Calculated properties

Crystal  Symmetry  System  Method  Remark  Result
BaAgBiTe3  P21/m  electrons  HSE06 with spin–orbit coupling  -  maximum S²σ/τ at 300 K 6.1 ×10¹⁰ W/(m K² s); maximum S²σ/τ at 600 K 11 ×10¹⁰ W/(m K² s); maximum S²σ/τ at 900 K 15 ×10¹⁰ W/(m K² s)
C₁₂H₁₇NO₄S  P2₁  -  r2SCAN+rVV10  -  11 component of the elastic stiffness tensor in Voigt notation 21.8 GPa; 12 component of the elastic stiffness tensor in Voigt notation 4.8 GPa; 13 component of the elastic stiffness tensor in Voigt notation 8.9 GPa; 22 component of the elastic stiffness tensor in Voigt notation 19.5 GPa; 23 component of the elastic stiffness tensor in Voigt notation 11.4 GPa; 33 component of the elastic stiffness tensor in Voigt notation 23.8 GPa
NiSi in contact with InAs(100)  -  -  r2SCAN with HSE06 band edges  this method failed a lab check: a barrier's change between two contacts on one III–V crystal; this method failed a lab check: a barrier's change between two nitrides or other such compounds on Si or Ge  n-type barrier height -0.35 eV; p-type barrier height 0.60 eV
Ga₄AgIr₃La₂  P4̄m2  -  DFT-r2SCAN  -  computed electronic band gap 0.00 eV
Cu₃Fe₄P₆O₂₄  P1̄  -  r2SCAN+U  -  volume per atom 11.0 Å^3/atom
EuBi2O4I  P4/mmm  -  r2SCAN shifted to the HSE06 gap  -  computed blueshift of the absorption onset from the bandgap 0.07 eV; direct absorption onset at α = 10 μm⁻¹ 3.66 eV; direct optical absorption coefficient α at λ = 589 nm 0.00 per μm; theoretical maximum power conversion efficiency of a 0.5 μm thick solar cell from direct absorption 12.7 %
SnMnZn₂O₆  R3  -  r2SCAN+U+rVV10  -  E_f -1.79 eV/atom
SnCuSm₃S₇  P6₃  -  DFT-r2SCAN  -  maximum Pockels coefficient r_max 1.81 pm/V; (n³r)_max 33.1 pm/V; maximum electro-optic figure of merit n³r/ε (ε along the field) 2.25 pm/V
Sn₂Gd  Cmcm  -  DFT-r2SCAN  -  smallest tin–tin separation d_min 2.96 Å; Gd–Sn nearest-neighbor distance 3.18 Å
MnP-type ZrTe  -  -  the bands' velocities (r2SCAN, with PBEsol's spin-orbit correction)  -  unscreened plasma frequency ω_p from the r²SCAN functional 1.95 eV
CuMg₂  I4/mcm  -  DFT-r2SCAN  -  bare intraband plasma frequency ħω_p 7.14 eV; minimum principal-axis bare plasma energy ħω_p,min 6.81 eV; lowest plasmon excitation energy 10.90 eV; −ε_1/ε_2 at 633 nm 2.6; solar absorptance α_s (opaque) 15 %; visible light transmission (VLT) through a 10 nm film 29 %
YCa₄O₅  I4/m  -  DFT-r2SCAN  -  bulk elastic modulus 125 GPa
SrCeAgSe3  Cmcm  -  r2SCAN+rVV10  -  effective mass of electrons along the crystallographic b axis 5.9 m₀; m_e* along a 12 m₀; c-axis electron effective mass 17 m₀
Fe₃CrNb₂  P6₃/mmc  uniaxial strain ε = +1.2% along [0001]  PET-OMat-S (machine-learned potential)  -  E(ε) − E(0) 1.127 meV per atom; σ_uniaxial (tensile > 0) 2.221 GPa
AcCl₃  P6₃/m  -  r2SCAN+rVV10  -  ab-plane effective electron mass 0.79 m₀; c-axis electron effective mass 1.1 m₀
NiIr  I4₁/amd  -  SevenNet-0 (machine-learned potential)  without LO-TO splitting  highest optical phonon frequency at Γ 209 1/cm
Sr₂Ge₃Se₈  C2/m  -  DFT (LDA)  doubtful: it includes the strain energy of another functional's geometry  E_f -0.66 eV/atom
Zr2Ni3CuIn2  P3m1  -  DFT-r2SCAN  -  resistivity × MFP, worst axis 29.3 ×10⁻¹⁶ Ω m²
Zn₂Pd₂Ba  Fddd  -  DFT-r2SCAN  -  5p orbital population per Ba atom (occupied states) 6.0; occupied Ba 5p band center relative to the Fermi level -13.87 eV; 4d orbital population per Pd atom (occupied states) 9.6; occupied Pd 4d band center relative to the Fermi level -3.03 eV; 3d orbital population per Zn atom (occupied states) 10; occupied Zn 3d band center relative to the Fermi level -7.31 eV
Ru₂MgSi₂  I4/mmm  -  DFT-r2SCAN  -  Bader volume averaged over Mg sites 6.5 Å³; Bader volume averaged over Ru sites 21.9 Å³; Bader volume averaged over Si sites 14.0 Å³
Ir₂CoSc₄  R3̄m  -  DFT-r2SCAN  -  resistivity × MFP, worst axis 26.7 ×10⁻¹⁶ Ω m²
Au₄Mn₃  I4/mmm  -  DFT-r2SCAN  metallic, and in good metals electrons carry most of the heat  Pugh's ductility index (B/G) 3.46; longitudinal speed of sound 3.48 km/s; transverse elastic wave velocity v_t 1.59 km/s; mean acoustic wave velocity 1.79 km/s; T_Debye 210 K; minimum lattice thermal conductivity 0.57 W/m·K
Hf₂P₂O₁₂Se  Pc  -  the Bethe-Salpeter equation (on r2SCAN's bands)  -  S_1 exciton binding energy (BSE) 1.252 eV; exciton singlet–triplet splitting 444.1 meV; energy difference ΔE between the first non-dark singlet state and the lowest singlet state 461 meV
In₀.₀₆₂₅Al₀.₉₃₇₅N/Al₀.₅Ga₀.₅N, (0001) orientation, at the in-plane lattice constant of AlN  -  -  HSE06 with spin–orbit coupling  -  conduction band offset (second layer relative to the first layer) -0.345 eV; computed E_g(first layer) 4.974 eV; computed E_g(second layer) 4.367 eV
BiYbBr₆  R3  -  r2SCAN+rVV10 shifted to the HSE06 gap  -  computed blueshift of the absorption onset from the bandgap 0.01 eV; direct absorption onset at α = 10 μm⁻¹ 2.24 eV; direct optical absorption coefficient α at λ = 589 nm 0.00 per μm; theoretical maximum power conversion efficiency of a 0.5 μm thick solar cell from direct absorption 16.6 %
OsNa₂Rb₃O₆  C2/m  -  DFT-r2SCAN  -  volume per atom 15.6 Å^3/atom
SnGe10Si  Cm  neutral Si interstitial, 36-atom cell  DFT-r2SCAN  -  maximum host-atom displacement Δr_max 0.206 Å
NiLaGe₃  I4mm  -  mBEEF  -  electronic DOS in a window of about ±0.2 eV centered on the Fermi energy 0.235 states/eV per atom
La2YZrP4  P2/m  -  DFT-r2SCAN  -  plasma frequency 3.72 eV; root-mean-square Fermi velocity 7.36 ×10⁵ m/s; λ × ρ_0 26.4 ×10⁻¹⁶ Ω m²; minimum plasma frequency 3.64 eV; highest plasma frequency ω_p in any direction 3.81 eV; resistivity–mean free path product along the best axis 25.5 ×10⁻¹⁶ Ω m²
Y2TaIr4Ge3  P-4m2  -  DFT-r2SCAN  -  4d orbital population per Y atom (occupied states) 2.0; occupied Y 4d band center relative to the Fermi level -2.79 eV; 5d orbital population per Ta atom (occupied states) 3.9; occupied Ta 5d band center relative to the Fermi level -3.16 eV; 5d orbital population per Ir atom (occupied states) 8.1; occupied Ir 5d band center relative to the Fermi level -3.31 eV
FrAgN₂O₆  C2/m  -  DFT-r2SCAN  -  E_f -0.68 eV/atom
SnAuAgCa  F4̄3m  -  DFT-r2SCAN  -  wavelength of the reflectance dip 460 nm; reflectance at the dip 56 %